Simulation summary

r2SCAN gives AgSn (P3m1) a unit cell volume (Z = 2) of 89.07 Å³ and a volume per atom of 22.27 Å³.
PBEsol predicts that GdCuGe (P6_3/mmc) has a unit cell volume (Z = 2) of 113.5 Å³.
r2SCAN gives Sc4FeZn3 (P4/mmm) a unit cell volume of 140.6 Å³ and a number of formula units Z of 1.
MACE-MPA-0 (machine-learned potential) gives Ni3AuSn2 (P6_3/mmc) a unit cell volume of 203.6 Å³ and a number of formula units Z of 2.
PBE predicts that KY2AsTe2 (P-3m1) has a unit cell volume of 190.0 Å³, a number of atoms in the cell of 6 and a volume per atom of 31.67 Å³.
r2SCAN+rVV10 predicts that NiCu7 (Fm-3m) has a unit cell volume (32 atoms) of 356.2 Å³.
r2SCAN gives Cu2MgIn2S5 (Cm) a unit cell volume of 430.4 Å³ and a number of atoms in the cell of 20.
WC gives Ga2AlInN2As2 (P3m1) a unit cell volume of 143.4 Å³ and a number of formula units Z of 1.
r2SCAN gives HfFe4Pt (F-43m) a unit cell volume (Z = 4) of 326.9 Å³.
WC gives CaNi2Ga2 (P4/nmm) a unit cell volume of 163.1 Å³, a number of formula units Z of 2 and a volume per atom of 16.31 Å³.
SevenNet-0 (machine-learned potential) predicts that CdZnO2 (P-4m2) has a unit cell volume of 58.34 Å³ and a number of formula units Z of 1.
r2SCAN gives Mn2TiBr7 (Cm) a unit cell volume (Z = 2) of 582.4 Å³.
AM05 predicts that ε1-Cu3Ge (Pmmn) has a unit cell volume (Z = 2) of 96.66 Å³ and a volume per atom of 12.08 Å³.
r2SCAN+D4 predicts that zinc-blende CuCl (F-43m) has a unit cell volume (8 atoms) of 151.5 Å³ and a volume per atom of 18.94 Å³.
MACE-MPA-0 (machine-learned potential) gives Ni2AgSn4 (C2/m) a unit cell volume (Z = 2) of 288.8 Å³.
r2SCAN gives Mg4FeRh6P6 (Im-3m) a unit cell volume of 472.3 Å³ and a number of formula units Z of 2.
r2SCAN predicts that Hf2MnB2 (P4/mbm) has a unit cell volume of 122.9 Å³ and a number of atoms in the cell of 10.
r2SCAN+rVV10 gives Sb(N3)Cl4 (P21/c) a unit cell volume (Z = 4) of 719.0 Å³.
r2SCAN gives RhPdPtCu (P4mm) a unit cell volume of 55.96 Å³, a number of formula units Z of 1 and a volume per atom of 13.99 Å³.
LAK gives ScTaO4 (P2_1) a unit cell volume (12 atoms) of 134.3 Å³.
r2SCAN gives Hf4TiIn3 (P4/mmm) a unit cell volume of 168.6 Å³ and a number of atoms in the cell of 8.
r2SCAN predicts that hexagonal β-CuCNS has a unit cell volume of 135.5 Å³ and a number of atoms in the cell of 8.
r2SCAN predicts that Pb3Se2Br2 (P-1) has a unit cell volume (Z = 1) of 245.5 Å³.
r2SCAN gives Ti3WC4 (I4/mmm) a unit cell volume of 161.6 Å³ and a number of atoms in the cell of 16.